Computed values

crystal & symmetry & functional & remark & result \\
\hline
SrNi4As2 & R-3m, rhombohedral & r2SCAN & - & unit cell volume (hexagonal axes, 21 atoms) 325.5 Å³; volume per atom 15.50 Å³ \\
Ba3MnTaO7 & Aea2, orthorhombic & PBE+U & - & unit cell volume (48 atoms) 737.3 Å³; volume per atom 15.36 Å³ \\
Ga2SeS & P2/m, monoclinic & PBEsol & doubtful: it relaxed to a cell whose proportions differ from the given one's by over 8% & unit cell volume (8 atoms) 190.1 Å³ \\
CdZnSe2 & R3m, rhombohedral & LDA & - & unit cell volume (hexagonal axes, 12 atoms) 291.6 Å³ \\
BaCaTi2O6 & Pmm2, orthorhombic & PBE & - & unit cell volume 131.4 Å³; number of formula units Z 1 \\
CoPdZrSi2 & C2, monoclinic & PET-OMat-S (machine-learned potential) & - & unit cell volume 443.9 Å³; number of formula units Z 6 \\
In3GaP2Sb2 & Pm, monoclinic & PBEsol & - & unit cell volume (8 atoms) 227.4 Å³ \\
Sr3SiS4 & Pmmm, orthorhombic & r2SCAN & - & unit cell volume (Z = 1) 204.6 Å³ \\
Ca2TaN3 & C2/m, monoclinic & PBE & - & unit cell volume (Z = 4) 312.5 Å³ \\
BaPd5 & P6/mmm, hexagonal & r2SCAN & - & unit cell volume 116.0 Å³; number of formula units Z 1 \\
GaAlSb2 & P2/m, monoclinic & r2SCAN & - & unit cell volume (8 atoms) 237.3 Å³ \\
Sr2AlBiO6 & I4/m, tetragonal & PET-MAD-S 1.6 (machine-learned potential) & - & unit cell volume (20 atoms) 250.6 Å³; volume per atom 12.53 Å³ \\
double perovskite Nd2MgIrO6 & - & r2SCAN & - & unit cell volume (20 atoms) 242.8 Å³; volume per atom 12.14 Å³ \\
Bi3SbSe3Te3 & Cm, monoclinic & PET-MAD-S 1.6+D3(BJ) (machine-learned potential) & - & unit cell volume (20 atoms) 627.9 Å³ \\
LaLuNb2O8 & Cm & PET-MAD-S 1.6 (machine-learned potential) & - & unit cell volume 316.7 Å³; number of atoms in the cell 24; volume per atom 13.20 Å³ \\
Cu3Au & Fm-3m & PBE & - & unit cell volume 218.4 Å³; number of formula units Z 4 \\
Cr2SiO4 & Fddd, orthorhombic & r²SCAN+rVV10 & - & unit cell volume 599.8 Å³; number of formula units Z 8 \\
LaAg7Al6O14 & R-3, rhombohedral & r2SCAN & - & unit cell volume (hexagonal axes, 84 atoms) 1005 Å³ \\
In3GaTe4 & Cmcm & r2SCAN & - & unit cell volume 1052 Å³; number of atoms in the cell 32; volume per atom 32.86 Å³ \\
K2CuRhCl6 & R-3, rhombohedral & rev-vdW-DF2 & - & unit cell volume (hexagonal axes, Z = 3) 668.7 Å³ \\
Ti2VPd & Ama2, orthorhombic & r2SCAN & - & unit cell volume (16 atoms) 242.1 Å³ \\
MgMoO4 & P21/c, monoclinic & LDA & - & unit cell volume (24 atoms) 635.2 Å³ \\
MnNiCu5 & Cm, monoclinic & PET-OMat-S (machine-learned potential) & not the ground state & unit cell volume 166.5 Å³; number of atoms in the cell 14 \\
Pd2GeO6 & C2/m, monoclinic & rVV10 & - & unit cell volume (Z = 2) 210.8 Å³; volume per atom 11.71 Å³ \\